Calculated properties

| formula | symmetry | method | Cs-site V_zz [×10²¹ V/m²] | asymmetry parameter η of the Cs EFG tensor | Cs quadrupolar coupling magnitude [MHz] | highest pure quadrupole resonance frequency of cesium [MHz] | Li-site V_zz [×10²¹ V/m²] | asymmetry parameter η of the Li EFG tensor |
|---|---|---|---|---|---|---|---|---|
| CsLi2BaBr5 | P4/mmm | r2SCAN+rVV10 | 4.25 | 0.00 | 0.353 | 0.076 | 0.011 | 0.00 |